Calculated properties

r2SCAN+D4 gives chalcopyrite zinc silicon arsenide a minimum splitting between the top two valence bands near the VBM of 0.06 eV, a lowest hole effective mass in any crystal direction of 0.29 m_0, a maximum eigenvalue of the hole effective-mass tensor of 0.40 m_0, a vertical energy spacing from the valence band edge to the next band below of 0.14 eV, a mean effective mass m* of the heavier charge carrier of 0.35 m_0 and a contrast between electron and hole directions of 2.4.